With HSE06 + SOC, we obtain for SrP (P-62m, #189) an intrinsic a-axis conductivity per unit relaxation time (σ_a/τ) at T = 600 K of 4.2e-05 ×10¹⁸ per Ω m s, an intrinsic a-axis conductivity per unit relaxation time (σ_a/τ) at T = 900 K of 0.0029 ×10¹⁸ per Ω m s, an undoped electrical conductivity over relaxation time along the c axis at 600 K of 0.00020 ×10¹⁸ per Ω m s and an undoped electrical conductivity over relaxation time along the c axis at 900 K of 0.014 ×10¹⁸ per Ω m s. Calculations on IrPt3Ge4 (Pm, #6) with r²SCAN yield a N(E_F) including spin-orbit coupling of 0.28 per eV per atom. Calculations on MoWC2 (P-6m2) (on the lattice of NbMoC2) with GGA-PBEsol yield a θ_D from elastic constants of 681.4 K. Calculations on BaZnSn3 (I4mm, #107) with r²SCAN yield a Ba 5d partial density of states at the Fermi level per eV per Ba atom of 0.27, a Zn 3d partial density of states at the Fermi level per eV per Zn atom of 0.011, a Sn 5s partial density of states at the Fermi level per eV per Sn atom of 0.058 and a Sn 5p partial density of states at the Fermi level per eV per Sn atom of 0.37. Calculations on Rb3RhH6 (Fm-3m, #225) (-1.6% uniaxial strain along [110]) with r²SCAN yield a lowest zone-center optical phonon frequency (negative if imaginary) of 76.90 cm-1, a mean electronic dielectric constant ε_∞ of 3.224 and an isotropically averaged refractive index n(λ → ∞) of 1.795. With HSE, we obtain for half-Heusler TiNiSn (100) (Ni termination above TiSn, from the bulk band edges) a conduction band minimum below the vacuum level of 3.70 eV. Calculations on Ag2As2O7 (C2/c, #15) with r²SCAN yield an electron effective mass of 3.00 m_e. With r²SCAN, we obtain for ZrSn2O6 (P-31m, #162) (remark: without LO-TO splitting) a maximum zone-center phonon frequency (no LO-TO splitting) of 715 cm-1.